First-principles data

| compound | space group | method | real permittivity ε′ at 633 nm | imaginary part of the dielectric function at 633 nm |
|---|---|---|---|---|
| Sc6TeSe2S3 | C2/m | r2SCAN | -4.2 | 10 |
| SrCuGa4 | Cmcm | r2SCAN | -21 | 26 |
| Hf4ZnSnC2 | P-6m2 | r2SCAN | -0.78 | 22 |
| CaRu2Zn3 | P6/mmm | r2SCAN | -3.5 | 16 |
| InMo3Se3 | P6_3/m | r2SCAN | 23 | 6.0 |
| YCuAl3 | I4mm | r2SCAN | 0.38 | 28 |
| Sr2Pd3Zn2 | C2/m | r2SCAN | -4.1 | 9.3 |
| RhIrPt2 | P4/nmm | r2SCAN | -28 | 29 |
| Ba4Re6O19 | I23 | r2SCAN | 1.1 | 3.2 |
| BaPt2In9 | P6/mmm | r2SCAN | -18 | 26 |
| Tl2MnBr4Cl | P4/mmm | r2SCAN+U+rVV10 | 3.5 | 0.43 |
| Ti2PdC | R-3m | r2SCAN | 3.4 | 14 |